First-principles data

Q: What does DFT-r2SCAN give for D022 Pt3Ta?
A: The unit cell volume (8 atoms) is 124.7 Å³ and the volume per atom is 15.59 Å³.

Q: What does PET-MAD-S 1.6 (machine-learned potential) give for ScCaSiH in P-6m2, hexagonal?
A: The unit cell volume (Z = 1) is 77.52 Å³.

Q: What does DFT-r2SCAN give for rutile PtO2 in P42/mnm?
A: The unit cell volume is 65.34 Å³, the number of formula units Z is 2 and the volume per atom is 10.89 Å³.

Q: What does DFT-PBE give for Fe2Ca3Li10 in P6_3/mmc, hexagonal?
A: The unit cell volume is 656.7 Å³, the number of atoms in the cell is 30 and the volume per atom is 21.89 Å³.